Simulation summary

HSE06 + spin-orbit coupling run on Ca2BiIrO8 (space group Cmmm), hole transport finished: Seebeck coefficient at 600 K (doping 1e+18 per cm³) = 738 μV/K, Seebeck coefficient at 600 K (doping 1e+19 per cm³) = 539 μV/K, Seebeck coefficient at 600 K (doping 1e+20 per cm³) = 341 μV/K, Seebeck coefficient at 600 K (doping 1e+21 per cm³) = 146 μV/K
r2SCAN run on CaCu5Ga7 (space group Imm2) finished: absorption of a small sphere in water (400 to 700 nm) = 11 μm²/μm³, absorption of a small sphere in water (700 to 1350 nm) = 3.0 μm²/μm³
r2SCAN run on Na2ZnO2 (space group P21/c) finished: bulk modulus = 68 GPa
r2SCAN+U run on K2UBr2Cl4 (space group C2/m) finished: electron density of states mass = 16 m_e, effective density of conduction states at 300 K = 1.6e+21 per cm³, distance to the next conduction band of its spin = 0.37 eV, distance to the conduction bottom of the other spin = 0.99 eV, hole mass = 23 m_e, hole density of states mass = 7.4 m_e
ensemble Monte Carlo (on r2SCAN's valleys corrected by HSE06) run on Li3InP2 (space group Cmce) finished: drift velocity of electrons at 100 kV/cm = 1.24 10⁷ cm/s
r2SCAN run on Ti3Mo3B4 (space group Amm2), (122) face finished: surface energy = 3.01 J/m2
r2SCAN run on Ag4Zn3Ga4 (space group Pmmm) finished: nearest neighbours (Ga–Ga) = 2.50 Å, nearest neighbours (Ag–Ga) = 2.74 Å, nearest neighbours (Zn–Ga) = 2.76 Å, nearest neighbours (Ag–Zn) = 2.79 Å
r2SCAN shifted to the HSE06 gap + spin-orbit coupling run on RbAuPo (space group Pmma) finished: computed onset above band gap = 0.12 eV, onset of direct absorption at 10 per μm = 1.76 eV, efficiency of an ideal solar cell 0.5 μm thick by direct absorption = 27.8 %